Simulation summary

[r2SCAN+rVV10] Cu-Pd-Sn compound Cu3Pd5Sn3 [Cm]: unit-cell volume = 337.8 Å³, number of atoms in the cell = 22, volume per atom = 15.36 Å³
[DFT-PBEsol] SnGe (tin germanide) [R-3m]: unit-cell volume (hexagonal axes) = 360.5 Å³, number of atoms in the cell = 12, volume per atom = 30.04 Å³
[DFT-r2SCAN] Zr-Cu-Zn compound Zr2CuZn [Fm-3m]: conventional cell volume (Z = 4) = 286.1 Å³, volume per atom = 17.88 Å³
[DFT-r2SCAN] Ti-Rh-Ga compound Ti6RhGa [Amm2]: unit-cell volume (Z = 2) = 260.2 Å³, volume per atom = 16.26 Å³